Simulation summary

Ga$_{4}$Al$_{2}$As$_{5}$Sb (No. 156) | r2SCAN | unit cell volume: 286.2 Å³ | number of atoms in the cell: 12 | volume per atom: 23.85 Å³